DFT results

compound	symmetry	lab value	functional	result
magnesium vanadium chloride Mg<sub>5</sub>VCl<sub>12</sub>	C2/m	-	r²SCAN+U+rVV10	energy above hull 0.0 meV/atom; density 2.50 g/cm³
Na3FeO3	Cc	-	r²SCAN+U	energy above hull 7 meV/atom; density 3.00 g/cm³
(H<sub>3</sub>O)UVO<sub>6</sub>	P2<sub>1</sub>/c	-	r²SCAN+rVV10	energy above hull 12 meV/atom; cohesive energy 5.36 eV/atom; density 4.92 g/cm³; formation energy with spin-orbit coupling -2.216 eV/atom
cesium thallium zinc fluoride CsTlZnF<sub>6</sub>	Imma	-	r2SCAN	energy above hull 4 meV/atom; cohesive energy 3.52 eV/atom; density 5.31 g/cm³; formation energy with spin-orbit coupling -2.451 eV/atom
Li4Sc3SbS8	R-3m	-	r2SCAN	energy above hull 22 meV/atom; cohesive energy 4.48 eV/atom; density 3.02 g/cm³; formation energy with spin-orbit coupling -1.690 eV/atom
rubidium strontium plutonium oxide Rb<sub>3</sub>Sr<sub>2</sub>PuO<sub>6</sub>	C2/m	-	r2SCAN	energy above hull 0.0 meV/atom; cohesive energy 4.73 eV/atom; density 5.75 g/cm³
K<sub>2</sub>TiTeSe<sub>2</sub>	Cmcm	-	r²SCAN+rVV10	energy above hull 0.0 meV/atom; cohesive energy 3.79 eV/atom; density 3.70 g/cm³; formation energy with spin-orbit coupling -1.343 eV/atom
YBi(BO<sub>3</sub>)<sub>2</sub>	R-3	-	r2SCAN	energy above hull 23 meV/atom; cohesive energy 6.24 eV/atom; density 5.54 g/cm³; formation energy with spin-orbit coupling -2.603 eV/atom
dicobalt trisulfide	Pbcn	Co2S3 (phase not stated): density = 4.8 g/cm³	r2SCAN	energy above hull 46 meV/atom; cohesive energy 4.13 eV/atom; density 5.26 g/cm³
Sr2MnTiO5	Ima2	-	r²SCAN+U	energy above hull 42 meV/atom; density 4.82 g/cm³
C14H12BrNO2	Pc	-	r²SCAN+rVV10	energy above hull 265 meV/atom; cohesive energy 5.04 eV/atom; density 1.72 g/cm³
europium zinc niobium oxide Eu<sub>3</sub>ZnNb<sub>2</sub>O<sub>9</sub>	P-3m1	-	r2SCAN	energy above hull 43 meV/atom; cohesive energy 6.05 eV/atom; density 7.34 g/cm³
rubidium actinium uranium telluride Rb<sub>3</sub>AcU<sub>2</sub>Te<sub>6</sub>	C2/m	-	r²SCAN+rVV10	energy above hull 4 meV/atom; cohesive energy 4.19 eV/atom; density 5.90 g/cm³; formation energy with spin-orbit coupling -1.383 eV/atom
lanthanum molybdenum nitride LaMoN<sub>3</sub>	R3c	-	r2SCAN	energy above hull 0.0 meV/atom; cohesive energy 5.88 eV/atom; density 7.00 g/cm³
francium osmium oxide Fr<sub>3</sub>OsO<sub>4</sub>	I4/mmm	-	r2SCAN	energy above hull 0.0 meV/atom; density 7.76 g/cm³; formation energy with spin-orbit coupling -1.432 eV/atom
strontium osmium nitride Sr<sub>3</sub>OsN<sub>3</sub>	P6<sub>3</sub>/m	-	r2SCAN	energy above hull 0.0 meV/atom; cohesive energy 4.72 eV/atom; density 5.92 g/cm³; formation energy with spin-orbit coupling -0.731 eV/atom
MgIn2HfO6	R3	-	r2SCAN	energy above hull 59 meV/atom; cohesive energy 5.59 eV/atom; density 7.26 g/cm³; formation energy with spin-orbit coupling -2.599 eV/atom
magnesium cobalt fluoride MgCoF<sub>5</sub>	P2<sub>1</sub>/c	-	r²SCAN+U	energy above hull 48 meV/atom; density 3.58 g/cm³
aluminum thiophosphate	I222	-	r²SCAN+rVV10	energy above hull 10 meV/atom; cohesive energy 3.94 eV/atom; density 2.11 g/cm³
silver palladium fluoride Ag<sub>2</sub>PdF<sub>6</sub>	P-31m	-	r2SCAN	energy above hull 0.0 meV/atom; cohesive energy 3.12 eV/atom; density 5.68 g/cm³
calcium zirconium borate	R-3	-	r2SCAN	energy above hull 9 meV/atom; cohesive energy 6.89 eV/atom; density 3.64 g/cm³
bismuth indium tantalum oxide BiInTa<sub>2</sub>O<sub>8</sub>	P-1	-	r2SCAN	energy above hull 29 meV/atom; cohesive energy 6.11 eV/atom; density 8.83 g/cm³; formation energy with spin-orbit coupling -2.453 eV/atom
LaAgSnTe3	P21/m	-	r²SCAN+rVV10	energy above hull 41 meV/atom; cohesive energy 3.94 eV/atom; density 6.58 g/cm³; formation energy with spin-orbit coupling -0.865 eV/atom
CuAsO<sub>2</sub>	C2	-	r2SCAN	energy above hull 73 meV/atom; cohesive energy 4.03 eV/atom; density 4.82 g/cm³
Ba2LuO3Br	P4/nmm	-	r2SCAN	energy above hull 0.0 meV/atom; cohesive energy 5.79 eV/atom; density 6.61 g/cm³
barium indium antimonide Ba<sub>3</sub>In<sub>2</sub>Sb<sub>4</sub>	C2/c	-	r²SCAN+rVV10	energy above hull 13 meV/atom; cohesive energy 3.50 eV/atom; density 5.47 g/cm³; formation energy with spin-orbit coupling -0.935 eV/atom
Rb2CrSe2	Ibam	-	r²SCAN+rVV10	energy above hull 35 meV/atom; cohesive energy 3.23 eV/atom; density 3.94 g/cm³
mercury indium gallium chloride HgIn<sub>2</sub>Ga<sub>2</sub>Cl<sub>6</sub>	P-1	-	r²SCAN+rVV10	energy above hull 47 meV/atom; cohesive energy 2.85 eV/atom; density 4.13 g/cm³; formation energy with spin-orbit coupling -1.022 eV/atom
C<sub>24</sub>H<sub>10</sub>Br<sub>2</sub>F<sub>8</sub>N<sub>4</sub>	P-1	-	r²SCAN+rVV10	energy above hull 380 meV/atom; cohesive energy 5.18 eV/atom; density 2.06 g/cm³
PbPu(HF<sub>2</sub>)<sub>2</sub>F<sub>4</sub>	C2/m	-	r2SCAN	energy above hull 56 meV/atom; cohesive energy 4.25 eV/atom; density 5.83 g/cm³; formation energy with spin-orbit coupling -2.744 eV/atom
manganese titanium oxide Mn<sub>2</sub>Ti<sub>3</sub>O<sub>8</sub>	C2/m	-	r²SCAN+U	energy above hull 35 meV/atom; density 4.29 g/cm³
Rb2KIrF6	Fm-3m	-	r2SCAN	energy above hull 8 meV/atom; cohesive energy 3.99 eV/atom; density 4.78 g/cm³; formation energy with spin-orbit coupling -2.527 eV/atom